{"compound": "orthorhombic MgGeN2", "space_group": "Pna21", "system": "interstitial Ge, in the growth that favours it most", "method": "r2SCAN with HSE06 band edges", "formation energy E_f of the defect with charge +2 for a Fermi level at the top of the valence band [eV]": 2.15, "formation energy E_f of the defect with charge +1 for a Fermi level at the top of the valence band [eV]": 5.19, "formation energy E_f of the defect with charge 0 for a Fermi level at the top of the valence band [eV]": 7.94, "formation energy E_f of the defect with charge -1 for a Fermi level at the top of the valence band [eV]": 11.11}
{"compound": "monoclinic As2Se2S", "space_group": "C2/m", "system": "Se-on-S antisite, optimal growth conditions for forming the defect", "method": "r2SCAN+rVV10 with HSE06 band edges", "formation energy E_f of the defect with charge 0 for a Fermi level at the top of the valence band [eV]": -0.05, "formation energy E_f of the defect with charge -1 for a Fermi level at the top of the valence band [eV]": 1.14, "formation energy E_f of the defect with charge -2 for a Fermi level at the top of the valence band [eV]": 1.65}
{"compound": "monoclinic MgTa2Ir3Sb3", "space_group": "Cc", "system": "missing Ta atom, at (0.0, 0.42, 0.01) on Wyckoff site 4a, growth optimized to form this defect", "method": "r2SCAN with HSE06 band edges", "remark": "further charges may be stable", "formation energy E_f of the defect with charge -2 for a Fermi level at the top of the valence band [eV]": 4.44, "formation energy E_f of the defect with charge -3 for a Fermi level at the top of the valence band [eV]": 5.01}
{"compound": "α-GaN", "system": "N-on-Ga antisite, optimal growth conditions for forming the defect", "method": "r2SCAN with HSE06 band edges", "formation energy E_f of the defect with charge +2 for a Fermi level at the top of the valence band [eV]": 6.52, "formation energy E_f of the defect with charge +1 for a Fermi level at the top of the valence band [eV]": 7.26, "formation energy E_f of the defect with charge 0 for a Fermi level at the top of the valence band [eV]": 9.21}
{"compound": "orthorhombic Cd3ZnO4", "space_group": "Pmn2_1", "system": "Li incorporated on the Zn sublattice, optimal growth conditions for forming the defect", "method": "r2SCAN with HSE06 band edges", "formation energy E_f of the defect with charge +1 for a Fermi level at the top of the valence band [eV]": 1.72, "formation energy E_f of the defect with charge -1 for a Fermi level at the top of the valence band [eV]": 2.21}
{"compound": "Ba4B2ON4", "space_group": "Cmce", "system": "Co on Ba's site, site 8f at 0 0.19 0.31, in the growth that favours it most", "method": "r2SCAN with HSE06 band edges", "formation energy E_f of the defect with charge -3 for a Fermi level at the top of the valence band [eV]": 12.37}
{"compound": "pyrite-type SnO2", "space_group": "Pa-3", "system": "Al on Sn's site, in the growth that favours it most", "method": "r2SCAN with HSE06 band edges", "remark": "further charges may be stable", "formation energy E_f of the defect with charge +2 for a Fermi level at the top of the valence band [eV]": 0.64, "formation energy E_f of the defect with charge +1 for a Fermi level at the top of the valence band [eV]": 1.55, "formation energy E_f of the defect with charge 0 for a Fermi level at the top of the valence band [eV]": 2.57, "formation energy E_f of the defect with charge -1 for a Fermi level at the top of the valence band [eV]": 3.59}
{"compound": "orthorhombic Cu2SiS3", "space_group": "Cmc2_1", "system": "Cu interstitial, optimal growth conditions for forming the defect", "method": "r2SCAN with HSE06 band edges", "formation energy E_f of the defect with charge +1 for a Fermi level at the top of the valence band [eV]": 0.59, "formation energy E_f of the defect with charge -1 for a Fermi level at the top of the valence band [eV]": 3.68}
{"compound": "monoclinic Bi14O16(SeO4)5", "space_group": "C2", "system": "missing O atom, 4c site (0.23, 0.22, 0.31), in equilibrium with the host's decomposition products", "method": "r2SCAN with HSE06 band edges", "remark": "further charges may be stable", "formation energy E_f of the defect with charge +2 for a Fermi level at the top of the valence band [eV]": -1.93, "formation energy E_f of the defect with charge +1 for a Fermi level at the top of the valence band [eV]": 0.58, "formation energy E_f of the defect with charge 0 for a Fermi level at the top of the valence band [eV]": 3.37}
{"compound": "tetragonal AgCu2AsS4", "space_group": "I-42m", "system": "missing Cu atom, optimal growth conditions for forming the defect", "method": "r2SCAN with HSE06 band edges", "formation energy E_f of the defect with charge 0 for a Fermi level at the top of the valence band [eV]": 0.56, "formation energy E_f of the defect with charge -1 for a Fermi level at the top of the valence band [eV]": 0.60}
{"compound": "α-Ga4GeO8", "system": "Pr incorporated on the Ga sublattice, 4i site, fractional coordinates 0.46, 0, 0.28, growth regime where this defect forms most readily", "method": "r2SCAN with HSE06 band edges", "formation energy E_f of the defect with charge 0 for a Fermi level at the top of the valence band [eV]": 1.63}
{"compound": "defect chalcopyrite CdAl2Te4", "space_group": "I-4", "system": "Te on Al's site, site 2b at 0 0 0.5, in the growth that favours it most", "method": "r2SCAN+rVV10 with HSE06 band edges", "formation energy E_f of the defect with charge +2 for a Fermi level at the top of the valence band [eV]": 0.59, "formation energy E_f of the defect with charge +1 for a Fermi level at the top of the valence band [eV]": 0.54, "formation energy E_f of the defect with charge 0 for a Fermi level at the top of the valence band [eV]": 1.51, "formation energy E_f of the defect with charge -1 for a Fermi level at the top of the valence band [eV]": 2.97, "formation energy E_f of the defect with charge -2 for a Fermi level at the top of the valence band [eV]": 5.12}